Calculated properties

At the r²SCAN level, intermetallic Fe<sub>2</sub>Co<sub>5</sub>Ni [I4/mmm] shows a mean Bader charge (Fe) of 0.32 e, a mean Bader charge (Co) of -0.07 e and a mean Bader charge (Ni) of -0.30 e.

At the r²SCAN level, Cd2Al3GaTe8 [C2] shows a mean distance from the Cd site to its 4 nearest neighbours of 2.844 Å.

At the r²SCAN level, the strontium lead fluoride SrPbF<sub>4</sub> [P4/mmm] shows an electron mass (in the ab plane) of 0.52 m_e and an electron mass (along c) of 0.51 m_e.

At the r²SCAN+rVV10 level, Fm-3m NiSi2(111) on Pm-3m ScAl3(111) shows a work of separation of 2.18 J/m², a shortest distance across of 2.48 Å and a contact potential of 0.24 eV.

According to r²SCAN, Ca(BF4)3 [P63/m] has a net moment of 0.06 μB per atom.

At the r²SCAN+rVV10 level, C<sub>10</sub>H<sub>16</sub>CuIN<sub>4</sub>Se<sub>2</sub> [C2/c] shows a field gradient Vzz (I) of 22.5 ×10²¹ V/m², a field gradient's asymmetry (I) of 0.34, a quadrupole coupling size (I) of 374 MHz and a highest NQR line (I) of 110 MHz.

According to r²SCAN, intermetallic Mg<sub>3</sub>RhIr<sub>2</sub>Sn<sub>3</sub> [P-62m] has a permittivity at 633 nm (ε1) of -2.8 and a permittivity at 633 nm (ε2) of 13.

At the r²SCAN level, tetragonal perovskite KNbO<sub>3</sub> shows a mean electron mass of 0.46 electron masses.